At the r2SCAN+rVV10 level, a neutral tellurium-site vacancy in zirconium silicon telluride [P4/nmm, no. 129] (tellurium-rich environment) shows a ΔE$_f$ of 3.11 eV.
At the HSEsol level, KLaMgO$_6$Te [P2$_1$/m, no. 11] shows a calculated bandgap of 4.75 eV.
At the r2SCAN + SOC level, holes in holmium pentaphosphide [P2$_1$/m, no. 11] (remark: The undoped crystal's own electrons and holes change the coefficient by 10 μV/K or more up to 10¹⁹ per cm³ at 600 K and up to 10²⁰ at 900 K, and the second set's often at heavier doping and lower temperature too. Those values, of which some even have their sign reversed, hang on the gap, and on giving electrons and holes the same relaxation time. r2SCAN usually makes a gap too narrow. In the DFT code and without spin-orbit coupling, HSE06 gives these bands a gap of 0.67 eV) shows a (PF/τ)_max (300 K, abs(S) ≥ 100 μV/K) of 3.6 ×10¹⁰ W/(m K² s).
According to strained cells' levels (r2SCAN, without spin-orbit coupling), Sr4PdO6 [R-3c] has a DP constant for holes of 1.1 eV.
According to r2SCAN with HSE06 band edges, iron substituting for scandium in KO$_2$Sc [R$\bar{3}$m, no. 166] (optimal growth conditions for forming the defect) has a formation energy for E$_F$ in the middle of the band gap of 0.95 eV.
According to LDA, AlNbTaW [P4mm, no. 99] (1/1 SL) (remark: doubtful: it includes the strain energy of another functional's geometry) has an E$_{form}$ of -0.09 eV per atom.
According to LDA, Au$_5$Co$_4$In [P4/mmm, no. 123] has a net magnetic moment μ of 0.63 μB per atom.
At the r2SCAN+rVV10 level, Tl2SiS3 [P-1] shows a vibrational Helmholtz free energy at 50 K of 33 meV per atom, a vibrational Helmholtz free energy at 100 K of 26 meV per atom, a vibrational Helmholtz free energy at 200 K of -1 meV per atom, a vibrational Helmholtz free energy at 298 K of -38 meV per atom, a vibrational Helmholtz free energy at 600 K of -192 meV per atom and a vibrational Helmholtz free energy at 1000 K of -454 meV per atom.
At the r2SCAN level, Hf2Pd5Pt [Pbam] shows a mean Bader atomic volume of hafnium of 12.2 Å³, a mean Bader atomic volume of palladium of 16.6 Å³ and a mean Bader atomic volume of platinum of 19.1 Å³.
At the r2SCAN+rVV10 level, Ge$_2$PaTe$_6$Tl$_3$ [C2/m, no. 12] shows an energy above the convex hull of 12 meV per atom, an E$_{coh}$ of 3.54 eV per atom, a density ρ of 7.45 g/cm3 and a DFT+SOC formation energy of -0.423 eV per atom.
According to r2SCAN+rVV10 with HSE06 band edges, Se vacancy in MgCdTeSe [R3m] (remark: further charges may be stable) has a (2+/0) CTL above the VBM of 0.52 eV and a (2+/0) CTL below the CBM of 1.31 eV.
At the r2SCAN level, Ba6RhPd [P-31c] shows a J$_s$ of 0.015 T and a P(E$_F$) of -2 %.
According to r2SCAN, InSr$_3$Zn$_3$ [C2/m, no. 12] has an electronic density of states at the Fermi level N(E$_F$) of 0.63 per eV per atom.
According to r2SCAN, LaAu4Ga3 [P4/mmm] has a shear modulus μ of 23.7 GPa, a modulus of elasticity in tension of 65.8 GPa, a Poisson's coefficient ν of 0.39, a density ρ of 11.7 g/cm3, a bulk modulus B of 98.0 GPa and a universal anisotropic index of 0.69.
According to r2SCAN, a complex of chlorine substituting for selenium and chlorine substituting for selenium in zinc monoselenide (remark: the host may rearrange around Cl_Se–Cl_Se(0)) has a metastable (1+/0) CTL above the VBM of 1.30 eV.
According to rev-vdW-DF2, AgPS [Pnma, no. 62] has an E$_{form}$ of -0.11 eV per atom.
According to r2SCAN+rVV10, PrRbTe$_4$ [P4/nbm, no. 125] (temp. 300 K) has an intragrain lattice thermal conductivity along a for a grain size of 100 nm of 1.2 W/(m K), a b-axis κ$_{ph}$ within one 100 nm crystallite of 1.2 W/(m K) and an intragranular κ$_{lat}$ along the c axis (grain size 100 nm) of 0.45 W/(m K).
According to HSE06, I$_8$Mn$_2$Rb$_3$ [R$\bar{3}$m, no. 166] has a calculated bandgap E$_g$ for a single spin orientation of 4.37 eV.
According to SOGGA, Sn3In2Se6 [P-31m] has an electronic density of states near the Fermi level (within about 0.4 eV) of 0.214 states/eV per atom.
According to r2SCAN + SOC, F$_2$O$_9$Pb$_2$Ti$_4$ [C2/m, no. 12] has an energy separation of the spin-split valence bands of 0.00 meV, a valence-band spin-splitting coefficient α of 0.00 eV Å, a conduction-band spin splitting Δ$_c$ of 0.00 meV and a conduction-band spin-splitting constant α of 0.00 eV Å.
According to r2SCAN, Ta substituting for Zr in Zr2Ni2GeSb [Fdd2] (1 in 8) has an a of 8.459 Å, a lattice parameter b of 8.452 Å, a unit-cell edge length c of 11.91 Å, an average bond length at the dopant site (10 nearest neighbors) of 2.785 Å and a relative variation of the volume per atom of -0.901 %.
According to r2SCAN, CHf$_4$N [Imma, no. 74] has a density of states at the Fermi level with spin-orbit coupling of 0.63 per eV per atom and a cohesive energy E$_c$ including the spin-orbit interaction of 7.11 eV per atom.
According to vdW-DF3-opt2, Ba$_2$KO$_6$Re [Fm$\bar{3}$m, no. 225] (remark: without LO-TO splitting) has an ω$_{max}$(Γ) of 841 cm⁻¹.
According to r2SCAN+rVV10, C14H18I2N2P2 [P21] has an energy above the convex hull of 170 meV per atom, an E$_{coh}$ of 4.54 eV per atom, a density ρ of 2.06 g/cm3 and a DFT+SOC formation energy of -0.072 eV per atom.